Compound  Space group  Functional  Result
Fe5Nb4Sc  P4/mmm  WC  unit-cell volume (Z = 1) 141.0 Å³
Ru3OsTa12  I4/mmm  PBEsol  volume of the conventional unit cell (32 atoms) 530.3 Å³
AlGaAs2  Pmm2  PBEsol  cell volume 273.1 Å³; number of formula units Z 3
SnMo3Se8  Imm2  rev-vdW-DF2  volume of the unit cell 545.2 Å³; number of atoms in the cell 24
ZnCd2MgO4  P3m1  PBEsol  unit cell volume 111.1 Å³; number of formula units Z 1; volume per atom 13.89 Å³
ZnMg2C3N6  C2/m  MACE-MPA-0 (machine-learned potential)  volume of the unit cell 274.0 Å³; number of formula units Z 2; volume per atom 11.42 Å³
ZnTe  Pmmn  HSE06  volume of the conventional unit cell (Z = 6) 377.6 Å³; volume per atom 31.47 Å³
Y2B3C2  Cmmm  r2SCAN+rVV10  unit cell volume (14 atoms) 168.4 Å³
NiLu  Pnma  PBEsol  conventional cell volume (Z = 4) 143.6 Å³; volume per atom 17.95 Å³
cubic MoF6  -  rev-vdW-DF2  cell volume (Z = 2) 259.1 Å³; volume per atom 18.51 Å³
Ni3Fe8TeO18  P3  r2SCAN+U  volume of the unit cell (Z = 1) 307.5 Å³
ZrRu4Si2  Pnma  r2SCAN  unit-cell volume (28 atoms) 401.2 Å³